Calculated properties

| compound | space group | method | result |
|---|---|---|---|
| monoclinic BaSrCoN2 | C2/m, monoclinic | r²SCAN | volume of the conventional unit cell 381.8 Å³; number of formula units Z 4 |
| tetragonal CsRbHgTe | P4222, tetragonal | HSE06 | unit cell volume (16 atoms) 704.7 Å³; volume per atom 44.04 Å³ |
| tetragonal GdIn17Ga18As36 | P-4m2, tetragonal | r2SCAN+rVV10 | cell volume V (Z = 1) 1828 Å³; volume per atom 25.39 Å³ |
| orthorhombic RhCu3 | Cmme, orthorhombic | vdW-DF | cell volume (16 atoms) 215.7 Å³; volume per atom 13.48 Å³ |
| monoclinic NaTlS3 | Cm, monoclinic | PET-MAD-S 1.6 (machine-learned potential) | cell volume V 262.7 Å³; number of atoms in the cell 10; volume per atom 26.27 Å³ |
| tetragonal Zr2ZnAl | P4/mmm, tetragonal | PBEsol | unit cell volume (Z = 1) 73.07 Å³ |
| monoclinic La6Co3Ag | P21/m, monoclinic | r²SCAN | conventional cell volume 560.2 Å³; number of atoms in the cell 20 |
| Sc5BiSiSe3S2 | Cm | PBEsol | cell volume V 496.0 Å³; number of atoms in the cell 24 |
| tetragonal SrSnBi2 | I4/mmm, tetragonal | r²SCAN | cell volume V 504.7 Å³; number of atoms in the cell 16; volume per atom 31.55 Å³ |
| cubic Al2Si2O7 | Fd-3m, cubic | rigid-ion Morse (force field) | cell volume V 757.0 Å³; number of atoms in the cell 88; volume per atom 8.603 Å³ |
| CoAlO3 | R3c | r²SCAN | unit cell volume (hexagonal axes) 254.4 Å³; number of formula units Z 6 |
| RbLi3O2 | P-3m1 | PBE | unit cell volume 125.8 Å³; number of formula units Z 1 |
| Zr(OH)4 | Cmmm | r2SCAN+D4 | unit cell volume (18 atoms) 141.5 Å³ |
| TaRu2Ge | I4/mmm | r2SCAN+SOC | cell volume (Z = 2) 117.2 Å³; volume per atom 14.65 Å³ |
| RaPtCl6 | R-3m | r2SCAN+rVV10 | conventional cell volume (hexagonal axes, 24 atoms) 620.4 Å³; volume per atom 25.85 Å³ |
| rhombohedral cadmium metasilicate (CdSiO3) | R-3, rhombohedral | r²SCAN | unit cell volume (hexagonal axes, 30 atoms) 310.2 Å³; volume per atom 10.34 Å³ |
| CdCr2GeO6 | R3 | r²SCAN | cell volume (hexagonal axes) 311.8 Å³; number of atoms in the cell 30 |
| A15 V3Ni | - | PET-OMat-S (machine-learned potential) | conventional cell volume (8 atoms) 101.4 Å³; volume per atom 12.68 Å³ |
| triclinic ordered YAl0.25Ga0.75O3 | P-1, triclinic | PBEsol | cell volume V 214.7 Å³; number of atoms in the cell 20 |
| orthorhombic In5AlN6 | Cmmm, orthorhombic | PET-OMat-S (machine-learned potential) | unit cell volume (Z = 2) 298.6 Å³; volume per atom 12.44 Å³ |
| cubic CaYCuGa | F-43m, cubic | HSE06 | unit cell volume (16 atoms) 365.5 Å³; volume per atom 22.85 Å³ |
| monoclinic Ag2CuAsS4 | Pc, monoclinic | HSE06 | unit-cell volume 342.2 Å³; number of formula units Z 2 |
| stage-1 rubidium graphite | - | BEEF-vdW | unit cell volume (72 atoms) 1004 Å³ |
| orthorhombic ZrMoN2 | Pmmn, orthorhombic | PBEsol | unit cell volume (8 atoms) 86.02 Å³ |
| trigonal LiIrTeO6 | P-31c, trigonal | r²SCAN | unit-cell volume (Z = 2) 210.8 Å³ |
| monoclinic MgCd2Zn4O7 | Cm, monoclinic | PBE0 | cell volume 298.8 Å³; number of formula units Z 2 |
| monoclinic LaBrCl2 | Pm, monoclinic | PBEsol | cell volume V 217.6 Å³; number of atoms in the cell 8; volume per atom 27.20 Å³ |
| cubic MnCo3 | Pm-3m, cubic | MEAM (force field) | conventional cell volume (Z = 1) 44.66 Å³ |
| Pb2PdMo2Se4 | P-3m1 | r2SCAN+rVV10 | unit-cell volume (Z = 1) 200.3 Å³ |
| NiPtAl2 | Fm-3m | PBE | conventional cell volume 216.2 Å³; number of atoms in the cell 16 |
| triclinic NaAuSiH6 | P1, triclinic | r2SCAN+rVV10 | conventional cell volume (Z = 1) 127.4 Å³ |
| cubic Hf4CN3 | Pm-3m, cubic | r²SCAN | cell volume 94.24 Å³; number of formula units Z 1 |